Calculated properties

SrAg2GeS4 (space group #31)
functional: r²SCAN
unit cell volume (16 atoms): 385.4 Å³

Ta6WC7 (tantalum tungsten carbide) (space group #12)
functional: LDA
unit cell volume (Z = 2): 298.4 Å³
volume per atom: 10.66 Å³

Y2N (yttrium nitride) (space group #166)
functional: mBEEF
unit cell volume (hexagonal axes): 189.7 Å³
number of formula units Z: 3

CrWP8 (chromium tungsten phosphide) (space group #5)
functional: GGA-PBEsol
unit cell volume: 305.7 Å³
number of formula units Z: 2
volume per atom: 15.28 Å³

IrAl2Si2 (iridium aluminum silicide) (space group #12)
functional: GGA-PBEsol
unit cell volume: 308.4 Å³
number of atoms in the cell: 20

Be3HgS2Se2 (space group R3m)
functional: GGA-PBEsol
unit cell volume (hexagonal axes): 431.0 Å³
number of formula units Z: 3
volume per atom: 17.96 Å³

SrCaF4 (strontium calcium fluoride) (space group #36)
functional: r²SCAN+rVV10
unit cell volume: 372.7 Å³
number of formula units Z: 4

half-Heusler LuPtBi
functional: LDA
unit cell volume: 276.4 Å³
number of formula units Z: 4
volume per atom: 23.03 Å³

Ga2SSe2 (space group #44)
functional: GGA-PBEsol
unit cell volume: 234.4 Å³
number of formula units Z: 2

CsGeBiI6 (space group #163)
functional: HSE
unit cell volume: 934.6 Å³
number of formula units Z: 2

Pb5SnTe6 (space group C2/m)
functional: rev-vdW-DF2
unit cell volume: 850.2 Å³
number of formula units Z: 2

Pb2CdS3 (lead cadmium sulfide) (space group #156)
functional: r²SCAN+rVV10
unit cell volume: 577.0 Å³
number of formula units Z: 4

BaMgZrSe4 (barium magnesium zirconium selenide) (space group #125)
functional: BEEF-vdW
unit cell volume (Z = 2): 469.2 Å³
volume per atom: 33.51 Å³

Cu4In4Se5S3 (space group Imm2)
functional: GGA-PBEsol
unit cell volume: 730.5 Å³
number of formula units Z: 2
volume per atom: 22.83 Å³

Hf2Sn3S4Se6 (space group #156)
functional: r²SCAN+D3(BJ)
unit cell volume: 369.6 Å³
number of formula units Z: 1
volume per atom: 24.64 Å³

ordered Zn0.25Cd0.75Te (space group #215)
functional: GGA-PBEsol
unit cell volume: 261.0 Å³
number of atoms in the cell: 8

Ba2Ag2SeTeCl2 (space group #99)
functional: GGA-PBEsol
unit cell volume (Z = 1): 212.0 Å³

PbSnSe2 (lead tin selenide) (space group #160)
functional: r²SCAN+rVV10
unit cell volume (hexagonal axes, Z = 3): 369.8 Å³

MgCdHgTe3 (magnesium cadmium mercury telluride) (space group #8)
functional: r²SCAN
unit cell volume: 417.9 Å³
number of atoms in the cell: 12

HfSn4S8Se2 (space group #12)
functional: SevenNet-l3i5+D3(BJ) (machine-learned potential)
unit cell volume (30 atoms): 689.4 Å³

MgAs2 (magnesium arsenide) (space group #98)
functional: PET-OMAD-S (machine-learned potential)
unit cell volume: 283.8 Å³
number of atoms in the cell: 12

AgAlSnTe4 (silver aluminum tin telluride) (space group #82)
functional: LDA
unit cell volume (Z = 2): 442.3 Å³

praseodymium mononitride (space group #225)
functional: GGA-PBE
unit cell volume (Z = 4): 130.3 Å³
volume per atom: 16.29 Å³

MgZnGe (magnesium zinc germanide) (space group #129)
functional: r²SCAN+rVV10
unit cell volume (Z = 2): 106.6 Å³

AuLiGa intermetallic (space group #216)
functional: GGA-PBEsol
unit cell volume (12 atoms): 217.0 Å³

AgLa2 intermetallic (space group #123)
functional: r²SCAN+D3(BJ)
unit cell volume: 179.1 Å³
number of formula units Z: 2
volume per atom: 29.86 Å³

TiGe2O6 (space group P-31m)
functional: GGA-PBEsol
unit cell volume: 86.66 Å³
number of atoms in the cell: 9
volume per atom: 9.629 Å³

ZnBiI (space group Cmcm)
functional: HSE06+D3(BJ)
unit cell volume: 409.7 Å³
number of atoms in the cell: 12

TaNbN2 (tantalum niobium nitride) (space group #12)
functional: PET-OMat-S (machine-learned potential)
unit cell volume: 176.3 Å³
number of formula units Z: 4

ZnScNb2N5 (zinc scandium niobium nitride) (space group #10)
functional: r²SCAN+rVV10
unit cell volume (Z = 4): 454.7 Å³

ordered AlP0.5As0.25Sb0.25 (space group #160)
functional: GFN1-xTB (tight binding)
unit cell volume (hexagonal axes): 532.4 Å³
number of atoms in the cell: 24

Eu2CdTl intermetallic (space group #225)
functional: r²SCAN+rVV10
unit cell volume: 472.8 Å³
number of atoms in the cell: 16